Simulation summary

r2SCANh gives orthorhombic Sr8PbCu7F32 [#71] a cell volume (96 atoms) of 1391 Å³.
TPSS predicts that orthorhombic Ti4N [#65] has a cell volume (Z = 2) of 144.4 Å³.
GFN1-xTB (tight binding) predicts that tetragonal Si2CGe [#122] has a cell volume of 257.7 Å³ and a number of formula units Z of 4.
Stillinger-Weber (force field) predicts that Cd8SeTe7 [Pmm2] has a cell volume of 530.3 Å³ and a number of atoms in the cell of 16.
DFT-r2SCAN gives tetragonal SrW5Si3 [#129] a cell volume (18 atoms) of 305.3 Å³.
rev-vdW-DF2 predicts that orthorhombic AgInClBr [#38] has a cell volume of 224.8 Å³ and a number of formula units Z of 2.
PET-OMat-S (machine-learned potential) predicts that tetragonal PtPdGe [#119] has a cell volume (6 atoms) of 102.0 Å³ and a volume per atom of 17.00 Å³.
DFT-r2SCAN predicts that monoclinic Na2BiSbSe4 [#14] has a cell volume (32 atoms) of 855.0 Å³ and a volume per atom of 26.72 Å³.
DFT-r2SCAN predicts that Ba2AuAs [Fm-3m] has a cell volume (Z = 4) of 507.8 Å³.
PET-OMAD-S (machine-learned potential) predicts that epsilon-FeSi-type NiSi has a cell volume (Z = 4) of 89.32 Å³.
EAM (force field) predicts that monoclinic NiCu5 [#12] has a cell volume (Z = 2) of 141.1 Å³.
r2SCAN+U gives Na2FeO3 [C2/m] a cell volume (Z = 4) of 258.5 Å³ and a volume per atom of 10.77 Å³.
PET-OMAD-S (machine-learned potential) predicts that tetragonal ordered Hf0.5Ti0.5O2 [#88] has a cell volume of 250.4 Å³, a number of atoms in the cell of 24 and a volume per atom of 10.43 Å³.
DFT-PBEsol predicts that PdSe [P63/mmc] has a cell volume of 71.37 Å³, a number of atoms in the cell of 4 and a volume per atom of 17.84 Å³.
PET-OMAD-S (machine-learned potential) gives orthorhombic CsScTe2 [#40] a cell volume (Z = 4) of 767.1 Å³ and a volume per atom of 47.94 Å³.
DFT-PBEsol gives rhombohedral Ga3Al3B2As8 [#160] a cell volume (hexagonal axes, 48 atoms) of 980.4 Å³.
DFT (LDA) gives tetragonal Cd2SnSiAs4 [#121] a cell volume of 403.0 Å³, a number of formula units Z of 2 and a volume per atom of 25.19 Å³.
HSE06+D3 predicts that tetragonal CuZn2GaTe4 [#121] has a cell volume (16 atoms) of 430.2 Å³.
DFT-PBEsol gives rock-salt HgS [Fm-3m] a cell volume (8 atoms) of 163.2 Å³.
DFT-PBE gives rhombohedral K3B6O10Cl [#160] a cell volume (hexagonal axes) of 811.8 Å³, a number of formula units Z of 3 and a volume per atom of 13.53 Å³.
DFT-PBEsol predicts that tetragonal CaTaNO2 [#99] has a cell volume (Z = 1) of 65.27 Å³ and a volume per atom of 13.05 Å³.
SevenNet-l3i5 (machine-learned potential) gives Sc5Hf3As8 [R-3m] a cell volume (hexagonal axes) of 976.8 Å³ and a number of atoms in the cell of 48.
r2SCAN+rVV10 gives monoclinic NiCu2GeP4 [#8] a cell volume (32 atoms) of 509.8 Å³ and a volume per atom of 15.93 Å³.
DFT-r2SCAN gives Sm7Ag33In8 [R3m] a cell volume (hexagonal axes, 144 atoms) of 2925 Å³.
DFT-HSE06 predicts that tetragonal Cs3RbPb2Si2 [#112] has a cell volume of 2886 Å³ and a number of formula units Z of 8.
r2SCAN+rVV10 gives CuIn6Sb2 [P-62m] a cell volume of 225.5 Å³, a number of atoms in the cell of 9 and a volume per atom of 25.06 Å³.
DFT-r2SCAN gives HfNi2OsB2 [P6222] a cell volume (18 atoms) of 195.3 Å³.
DFT-r2SCAN predicts that tetragonal Ca3Al2O6 [#139] has a cell volume (Z = 2) of 252.3 Å³ and a volume per atom of 11.47 Å³.
r2SCAN-L gives cubic Si3N4 a cell volume (Z = 8) of 463.7 Å³.
DFT-r2SCAN predicts that cubic CdS [#216] has a cell volume (8 atoms) of 203.7 Å³.
r2SCAN+rVV10 predicts that orthorhombic ScMo2Co3Ge3 [#44] has a cell volume of 266.9 Å³ and a number of atoms in the cell of 18.
PET-OMat-S (machine-learned potential) predicts that orthorhombic Ti2V2CN3 [#44] has a cell volume of 149.3 Å³, a number of atoms in the cell of 16 and a volume per atom of 9.329 Å³.